Pt3ZnO6 in Cmmm by r2SCAN -> volume of the conventional unit cell (20 atoms) 225.9 Å³
SnSSe in P-6m2 by PBE+D3(BJ) -> unit cell volume (Z = 2) 137.2 Å³
Pb2Zn3STe4 in R3m by r2SCAN+rVV10+SOC -> unit cell volume (hexagonal axes) 955.6 Å³, number of formula units Z 3, volume per atom 31.85 Å³
silver pyrosilicate (Ag6Si2O7) in C2/m by r2SCAN -> unit cell volume (Z = 6) 1279 Å³
PtSi2P4 in P-3 by r2SCAN+rVV10 -> volume of the conventional unit cell 517.7 Å³, number of atoms in the cell 28, volume per atom 18.49 Å³
CSiO4 in I41md by PBEsol -> volume of the conventional unit cell (24 atoms) 228.1 Å³
ZnSnO2 in P4mm by rev-vdW-DF2 -> volume of the unit cell 69.05 Å³, number of atoms in the cell 4, volume per atom 17.26 Å³
TiSi in Cmmm by PBE -> volume of the unit cell (Z = 2) 58.82 Å³
Hf3Pd12In in P4/mmm by r2SCAN -> volume of the unit cell 253.3 Å³, number of atoms in the cell 16
NbW2MoSi8 in Cmmm by r2SCAN -> unit-cell volume (Z = 2) 328.4 Å³
InGaO3 in R3c by PBE -> volume of the unit cell (hexagonal axes, Z = 6) 345.5 Å³, volume per atom 11.52 Å³
Tl2In2Br5Cl in P1 by PET-OMAD-S (machine-learned potential) -> unit cell volume 345.1 Å³, number of formula units Z 1
K2SrSnI6 in C2 by r2SCAN -> unit-cell volume (Z = 2) 956.4 Å³
Sn3TeO4Br2 in Amm2 by PBEsol -> unit-cell volume 376.5 Å³, number of formula units Z 2, volume per atom 18.83 Å³
Ga3Al2P2Sb3 in I-4m2 by MACE-MPA-0 (machine-learned potential) -> conventional cell volume 515.5 Å³, number of atoms in the cell 20
NiCuGa3 in P3m1 by r2SCAN -> unit-cell volume 70.60 Å³, number of formula units Z 1, volume per atom 14.12 Å³
Zr3WN6 in Ibca by r2SCAN -> cell volume 999.2 Å³, number of formula units Z 8
SiC3O8 in C2 by r2SCAN -> unit cell volume (Z = 2) 207.2 Å³
Pd8Ge3Si in Pmm2 by MACE-MPA-0 (machine-learned potential) -> conventional cell volume 181.9 Å³, number of formula units Z 1
SrAg2SnS3Se in P1 by optPBE-vdW -> volume of the unit cell 205.1 Å³, number of formula units Z 1
U3Si2C2 in I4/mmm by SevenNet-l3i5 (machine-learned potential) -> unit cell volume (14 atoms) 224.1 Å³
BeHgS2 in R3m by PET-OMat-S (machine-learned potential) -> unit cell volume (hexagonal axes) 240.7 Å³, number of atoms in the cell 12
SrScAgTe3 in Cmcm by PET-OMAD-S (machine-learned potential) -> unit cell volume 670.5 Å³, number of formula units Z 4
Sr3SiN3 in R-3 by MACE-MPA-0+D3(BJ) (machine-learned potential) -> cell volume V (hexagonal axes) 741.5 Å³, number of formula units Z 6